{"compound": "BiRh2Te3", "space_group": "P-3m1, no. 164", "method": "r²SCAN+rVV10", "volume of the unit cell [Å³]": 293.5, "number of formula units Z": 2, "volume per atom [Å³]": 24.46}
{"compound": "HfIr2Zn", "space_group": "Fm-3m, no. 225", "method": "HISS", "volume of the unit cell (Z = 4) [Å³]": 243.6}
{"compound": "TiMoS4", "space_group": "P-6m2, no. 187", "method": "PBE+D3(BJ)", "volume of the unit cell [Å³]": 106.4, "number of formula units Z": 1}
{"compound": "Li2ThN2", "space_group": "P-3, no. 147", "method": "r2SCAN", "volume of the unit cell (Z = 3) [Å³]": 195.6}
{"compound": "TaWTiC3", "space_group": "R3, no. 146", "method": "r2SCAN", "volume of the unit cell (hexagonal axes, Z = 3) [Å³]": 195.8}
{"compound": "CdZnSn2O6", "space_group": "R3, no. 146", "method": "PBE+D3(BJ)", "volume of the unit cell (hexagonal axes, 30 atoms) [Å³]": 378.3}
{"compound": "Mo2AsP", "space_group": "Pmc2_1, no. 26", "method": "HSEsol", "volume of the unit cell [Å³]": 118.1, "number of atoms in the cell": 8}
{"compound": "W2MoSe2S4", "space_group": "P3m1, no. 156", "method": "r²SCAN+rVV10", "volume of the unit cell (9 atoms) [Å³]": 175.4, "volume per atom [Å³]": 19.49}